r2SCAN gives Y4Ta2Ga3C3 (C2/c) a calculated E_gap of 0.00 eV. r2SCAN+rVV10 predicts that amorphous C95H5 at 3.457 g/cm³ (remark: a learned potential made the glass; the glass is under strong stress) has a Cahill-Pohl minimum thermal conductivity at 300 K of 1.8 W/m·K, a Cahill–Pohl κ_min in the high-temperature limit of 7.1 W/m·K, a vL of 17.5 km s⁻¹ and a transverse sound velocity of 11.1 km s⁻¹. r2SCAN predicts that Hf2TiPd2Ni2Sb4 (Pm, monoclinic) has a cell parameter a of 6.762 Å, a lattice parameter b of 4.086 Å, a cell parameter along the c axis of 7.613 Å, a ρ of 9.649 g/cm3, a ⟨dNN⟩ of 2.604 Å and a β (conventional cell) of 90.11 degrees. r2SCAN gives CaZr(AsO4)2 (C2/m) a C46 of 9.7 GPa. r2SCAN+rVV10+SOC predicts that substitutional Zr on the La site in LaRuPdSi2 (I-4m2, tetragonal) (substitution level 1/9) (remark: doubtful: it includes the strain energy of another functional's geometry) has a substitution energy of 0.79 eV. r2SCAN+D3(BJ) gives Hf2PtSe2S2Te2 (Cm, monoclinic) an E_mix (ref. Hf2PtSe4Te2 and Hf2PtS4Te2, both Cm) of -8.889 meV/atom. r2SCAN predicts that Sc3GaN (Pm-3m, cubic) has a 450 nm reflectance of 56 %, a 550 nm reflectance of 45 %, a 633 nm reflectance of 57 % and a 650 nm reflectance of 57 %. r2SCAN+rVV10 gives the (1 0 0) indium(I) fluoride surface (P4/nmm, tetragonal) (top layer InF, then InF) an E_surf of 0.33 J m-2. r2SCAN gives Sr2Pt4AgGa3 (P-4m2, tetragonal) a Bader partial charge averaged over Sr sites of 1.43 e, a Bader partial charge averaged over Pt sites of -1.06 e, a Bader partial charge averaged over Ag sites of -0.07 e and a Bader partial charge averaged over Ga sites of 0.48 e. r2SCAN predicts that Y5Al3 (P63/mcm) has an ωp of 1.48 eV, an RMS Fermi velocity of 1.34 ×10⁵ m/s, a resistivity–mean free path product (ρλ) of 34.1 ×10⁻¹⁶ Ω m², an ωp,min of 1.36 eV, a highest plasma frequency ωp in any direction of 1.68 eV and a best-axis ρλ of 26.2 ×10⁻¹⁶ Ω m². r2SCAN predicts that In6NP2As3 (P3m1, trigonal) (under biaxial strain of +1% in the (0001) plane) has a lowest Γ-point phonon frequency excluding acoustic modes (imaginary reported as negative) of 29.57 cm^-1. r2SCAN predicts that MgFe2NiC (P4/mmm, tetragonal) has a real part of the dielectric constant at a wavelength of 633 nm of -1.2 and an imaginary part of the dielectric function at 633 nm of 15. OFR2 predicts that ScZn2 (P6/mmm) (remark: doubtful: it includes the strain energy of another functional's geometry) has an enthalpy of formation of -0.39 eV per atom. r2SCAN gives NbVRhPt (Pmmm, orthorhombic) a zz component of the Nb electric-field-gradient tensor in its principal axis system of -1.68 ×10²¹ V/m², a (Vxx − Vyy)/Vzz at the Nb site of 0.84, a modulus of the niobium nuclear quadrupole coupling e²Qq/h of 13.0 MHz, a highest-frequency Nb NQR line of 2.04 MHz and a zz component of the V electric-field-gradient tensor in its principal axis system of 0.60 ×10²¹ V/m². r2SCAN+rVV10 gives KPrS2 (10-14) deposited on BaSnO3 (110) a separation work of 0.831 J m-2, a d_min (film–substrate) of 2.40 Å and an interface dipole of -0.0362 eV. r2SCAN+rVV10 predicts that Rh(O2)F4 (P-1, triclinic) has a calculated E_gap of 0.19 eV. r2SCAN+rVV10 predicts that NaGaBr4 (Pnma) has an average atomic basin volume of sodium from Bader analysis of 10.2 Å³, an average atomic basin volume of gallium from Bader analysis of 12.4 Å³ and an average atomic basin volume of bromine from Bader analysis of 40.1 Å³. r2SCAN+rVV10 predicts that Ra3V2S8 (R-3m) has a calculated E_gap of 1.59 eV. r2SCAN+rVV10 gives C11H9NO2 (P-1, triclinic) a bulk modulus B0 of 14 GPa. r2SCAN gives BaCaTi2O6 (Amm2, orthorhombic) (T = 300 K) a grain-interior phonon thermal conductivity parallel to a at 100 nm grain size of 5.2 W/m·K, a lattice thermal conductivity along the b axis within a single 100 nm grain of 4.0 W/m·K and an intragrain lattice thermal conductivity along c for a grain size of 100 nm of 3.2 W/m·K. r2SCAN+rVV10 predicts that CdZnTeSe (P3m1) has an enthalpy of formation of -0.56 eV per atom. r2SCAN+rVV10 predicts that C16H20NiO10 (P-1, triclinic) has an O 2p electron count per atom (filled states) of 4.8 and an occupied O 2p band centre relative to the VBM of -5.00 eV. r2SCAN+rVV10 gives Cmcm TiSi2(001) on P-3m1 SrZn2As2(10-11) (remark: this method failed a lab check: work of separation) a separation work of 1.02 J m-2. r2SCAN predicts that the (1 0 0) vanadium(II) oxide surface (P4/nmm, tetragonal) (d_slab = 9.8 Å) has an E_vac − EF of 3.15 eV. r2SCAN predicts that the (1 1 0) Zr5Se4 surface (I4/m, tetragonal) has a ΔE_H* (r2SCAN) of -0.55 eV. BEEF-vdW predicts that CsSCN (Pnma) has an orientation-averaged shear modulus G of 3.81 GPa, a polycrystalline elastic modulus E of 10.2 GPa, an orientation-averaged Poisson's ratio of 0.338, an elastic stiffness c11 of 17.1 GPa, an elastic stiffness c12 of 5.7 GPa and an elastic stiffness c13 of 11.3 GPa. r2SCAN predicts that Th(BH4)3 (Fm-3c) has a (Vxx − Vyy)/Vzz at the H site of 0.23, a modulus of the hydrogen nuclear quadrupole coupling e²Qq/h of 0.115 MHz and a highest-frequency H NQR line of 0.093 MHz. r2SCAN gives Ti2IrCu (Fm-3m, cubic) a C_abs/V of a small sphere in water (400–700 nm) of 15 μm²/μm³ and a C_abs/V of a small sphere in water (700–1350 nm) of 5.4 μm²/μm³. HSE06 predicts that Mn2HfWO8 (Cmmm) has a calculated E_gap of 2.68 eV. r2SCAN + SOC gives Ni2Rh5Pt2 (C2/m, monoclinic) a MAE density of 2.01 MJ/m³, a magnetic anisotropy ΔE of 0.22 meV per magnetic atom, a magnetic anisotropy field HK of 8.8 T, a magnetic hardness parameter of 2.78, a theoretical maximum energy product of 65 kJ/m³ and a spin magnetisation of 0.57 T. r2SCAN+rVV10 predicts that P63/mmc Ru(0001) on I4/mcm CuAl2(110) has a separation work of 4.91 J m-2, a d_min (film–substrate) of 2.51 Å and a contact potential difference Φ(Ru) − Φ(CuAl2) of 0.480 eV. r2SCAN predicts that the (0 1 0) Ba8IrPtAu2 surface (P2/m, monoclinic) (top layer half a plane of Ba2Pt, then Ba2Au) has an outward displacement of the outermost Ba atoms relative to the slab centre of -0.09 Å and an outward displacement of the outermost Pt atoms relative to the slab centre of -0.43 Å.